YAuIn2 (Cmcm); r2SCAN; small-sphere absorption in water over the 400–700 nm range 13 μm²/μm³; small-sphere absorption in water over the 700–1350 nm range 3.9 μm²/μm³